DFT results

Compound, Space group, Functional, Result
Ti4Cu3Ga, "R-3m, rhombohedral", r2SCAN, magnetisation 0.29 T; spin polarisation at Fermi level -1 %
CuGe3As4, "Pmn21, orthorhombic", r2SCAN, resistivity times mean free path along worst axis 192 ×10⁻¹⁶ Ω m²